First-principles data

DFT (PBE) predicts that monoclinic Br₄SbTl (P2/c, #13) has a mass density of 4.49 g cm⁻³, an energy relative to the most stable decomposition products of 14 meV/atom and a cohesive energy per atom of 2.41 eV atom⁻¹.
In the lab, WN (P-6m2) shows a density of 15940 kg/m³, or 15.94 g/cm³ (hexagonal) and a = 2.893, c = 2.826 Å (hexagonal, WC type (Bh), possibly oxygen-containing). DFT (PBEsol) gives delta-WN (P-6m2) a mass density of 16.26 g cm⁻³, a mean nearest-neighbour distance of 2.185 Å, a unit-cell parameter a of 2.845 Å, a c of 2.882 Å and a ⟨dNN⟩ (N site, 6-fold coordination) of 2.185 Å.